First-principles data

1. In₂GeCl₂Br₂ [Immm, No. 71]: rVV10 (remark: doubtful) hole mass (harmonic mean over directions) 0.823 m_e
2. SrPbN₂ [I4̄2d, No. 122]: mBEEF hole mass (harmonic mean over directions) 0.894 m_e
3. Be4HgS5 [R3m]: r2SCAN hole mass (harmonic mean over directions) 0.747 m_e
4. copper metasilicate [Pmma, No. 51], -0.8% biaxial strain in the (001) plane: rev-vdW-DF2 (remark: not the ground state; doubtful: the gap is so narrow that the bands may be inverted) hole mass (harmonic mean over directions) 2.276 m_e
5. Mg₆SnO₈ [Fm3̄m, No. 225], +0.75% biaxial strain in the (001) plane: HSE06 (remark: doubtful) hole mass (harmonic mean over directions) 1.563 m_e
6. CH4N2O [P21212], at 0.5 GPa: LDA hole mass (harmonic mean over directions) 2.586 m_e
7. C₆HCl₂N₃O₆ [C2, No. 5], at 1.5 GPa: PBEsol+D3(BJ) (remark: doubtful) hole mass (harmonic mean over directions) 4.787 m_e
8. LT-TiPtGe: r2SCAN hole mass (harmonic mean over directions) 0.609 m_e
9. Ge₃SeS₅ [R3, No. 146]: LDA hole mass (harmonic mean over directions) 0.457 m_e
10. ε-indium(III) sulfide, +5.4% shear strain between [11-20] and [1-100]: r2SCAN hole mass (harmonic mean over directions) 0.665 m_e, energy relative to the unstrained cell 5.812 meV/atom, shear stress 1.532 GPa
11. CaOBr [C2/m, No. 12]: rVV10 hole mass (harmonic mean over directions) 1.083 m_e
12. SbAs3Se8 [Cm]: r²SCAN+D3(BJ) hole mass (harmonic mean over directions) 0.268 m_e, energy of mixing from AsSe2 and SbSe2 in the C2/m structure 7.471 meV/atom
13. ZnBr₃ [C2, No. 5]: GAM hole mass (harmonic mean over directions) 2.225 m_e, shear modulus (Hill average) 4.43 GPa, Young's modulus (Hill average) 11.18 GPa, Poisson's ratio (Hill average) 0.260, longitudinal speed of sound in a polycrystal 1.955 km/s
14. BaIn₂SnO₆ [R3̄, No. 148], on the lattice of SrIn2SnO6: HLE17 (remark: doubtful) hole mass (harmonic mean over directions) 3.426 m_e
15. GeClBr [C2/m, No. 12], at 4 GPa: rev-vdW-DF2 hole mass (harmonic mean over directions) 0.738 m_e
16. CuGaC₄N₄ [P4̄3m, No. 215]: HSE06 (remark: doubtful) hole mass (harmonic mean over directions) 6.120 m_e
17. C12H16NiO2S8 [P-1]: vdW-DF3-opt2 (remark: doubtful) hole mass (harmonic mean over directions) 1.728 m_e
18. PbMg₄S₃Se₂ [I4mm, No. 107]: WC hole mass (harmonic mean over directions) 0.904 m_e
19. CsKZnSn [Ama2]: LDA hole mass (harmonic mean over directions) 1.287 m_e
20. LaCuO₂ [P6₃/mmc, No. 194]: r2SCAN (remark: doubtful) hole mass (harmonic mean over directions) 2.095 m_e
21. InAl₄P₅ [Imm2, No. 44]: PBEsol hole mass (harmonic mean over directions) 0.456 m_e, shear modulus (Hill average) 42.65 GPa, Young's modulus (Hill average) 109.2 GPa, Poisson's ratio (Hill average) 0.280, Vickers hardness (empirical estimate) 6.439 GPa
22. AuInGeSe₄ [I4̄, No. 82]: GAM (remark: doubtful) hole mass (harmonic mean over directions) 0.354 m_e
23. Cd5Hg2S6Se [Imm2]: r²SCAN-L hole mass (harmonic mean over directions) 0.298 m_e
24. NaHCl₂ [Pnnm, No. 58], +1.5% uniaxial strain along [010]: TASK hole mass (harmonic mean over directions) 1.901 m_e